Compound, Space group, Functional, Result
Ca3RhZn8, R3m, r²SCAN, orbital-resolved DOS at EF for Ca 3d (eV⁻¹ per Ca atom) 0.58; orbital-resolved DOS at EF for Rh 4d (eV⁻¹ per Rh atom) 0.66; orbital-resolved DOS at EF for Zn 3d (eV⁻¹ per Zn atom) 0.008
Mg3Ni2AuIn3 intermetallic, P-62m, r²SCAN, orbital-resolved DOS at EF for Ni 3d (eV⁻¹ per Ni atom) 0.34; orbital-resolved DOS at EF for Au 5d (eV⁻¹ per Au atom) 0.033; orbital-resolved DOS at EF for In 5s (eV⁻¹ per In atom) 0.045; orbital-resolved DOS at EF for In 5p (eV⁻¹ per In atom) 0.33
Mg2Zn3 intermetallic, Fdd2, r²SCAN, orbital-resolved DOS at EF for Zn 3d (eV⁻¹ per Zn atom) 0.006
strontium palladium gold antimonide Sr2PdAuSb2, P-6m2, r²SCAN+rVV10, orbital-resolved DOS at EF for Sr 4d (eV⁻¹ per Sr atom) 0.12; orbital-resolved DOS at EF for Pd 4d (eV⁻¹ per Pd atom) 0.24; orbital-resolved DOS at EF for Au 5d (eV⁻¹ per Au atom) 0.058; orbital-resolved DOS at EF for Sb 5s (eV⁻¹ per Sb atom) 0.015; orbital-resolved DOS at EF for Sb 5p (eV⁻¹ per Sb atom) 0.30
Sr3Rh4Cu2 intermetallic, C2/m, r²SCAN, orbital-resolved DOS at EF for Sr 4d (eV⁻¹ per Sr atom) 0.18; orbital-resolved DOS at EF for Rh 4d (eV⁻¹ per Rh atom) 0.75; orbital-resolved DOS at EF for Cu 3d (eV⁻¹ per Cu atom) 0.15
Y2Pd4P3, I-4m2, r²SCAN, orbital-resolved DOS at EF for Y 4d (eV⁻¹ per Y atom) 0.38; orbital-resolved DOS at EF for Pd 4d (eV⁻¹ per Pd atom) 0.11; orbital-resolved DOS at EF for P 3p (eV⁻¹ per P atom) 0.13
rubidium chromium chloride Rb3CrCl7, P4/mbm, r²SCAN+U+rVV10, orbital-resolved DOS at EF for Cr 3d (eV⁻¹ per Cr atom) 0.98; orbital-resolved DOS at EF for Cl 3p (eV⁻¹ per Cl atom) 1.13
yttrium iridium silicide Y3Ir2Si2, Pbcm, r²SCAN, orbital-resolved DOS at EF for Y 4d (eV⁻¹ per Y atom) 0.57; orbital-resolved DOS at EF for Ir 5d (eV⁻¹ per Ir atom) 0.25; orbital-resolved DOS at EF for Si 3p (eV⁻¹ per Si atom) 0.24